Computed values

## tetragonal Ir₃Hf₂Mg in P4/mmm
DFT-r2SCAN results
unscreened Drude plasma energy: 5.02 eV
minimum unscreened ħω_p over polarizations: 3.50 eV
lowest plasmon frequency: 16.23 eV
fraction of incident sunlight absorbed by an opaque specimen: 42 %
luminous transmittance of a 10 nm thick film: 26 %
hyperbolic window width: 0.00 eV

## ScZrAu2Ga2 in P-6m2
DFT-r2SCAN results
unscreened Drude plasma energy: 3.19 eV
minimum unscreened ħω_p over polarizations: 2.87 eV
lowest plasmon frequency: 13.28 eV
fraction of incident sunlight absorbed by an opaque specimen: 49 %
luminous transmittance of a 10 nm thick film: 25 %
hyperbolic window width: 0.00 eV